Calculated properties

[MACE-MPA-0 (machine-learned potential)] LaTaN2O [P21/m]: volume of the unit cell = 178.1 Å³, number of atoms in the cell = 10
[PBEsol] tetragonal AgHgO [P4/mmm]: cell volume V = 50.43 Å³, number of atoms in the cell = 3
[r²SCAN+rVV10] orthorhombic Sc5In2Bi2 [Cmce]: unit-cell volume (Z = 4) = 884.2 Å³
[r2SCAN] KCdSbCl6 [P312]: unit cell volume (Z = 1) = 278.6 Å³
[GFN1-xTB (tight binding)] In5Al2P4As3 [R3m]: unit cell volume (hexagonal axes, 42 atoms) = 1052 Å³
[r²SCAN+rVV10] trigonal ordered ZnTe0.5Se0.5 [P3m1]: cell volume V (4 atoms) = 101.0 Å³
[r2SCAN] monoclinic Rb2BaP2O6 [C2/m]: volume of the conventional unit cell (Z = 2) = 396.4 Å³, volume per atom = 18.02 Å³
[r2SCAN] cubic RhGe2 [Fm-3m]: volume of the conventional unit cell = 204.0 Å³, number of formula units Z = 4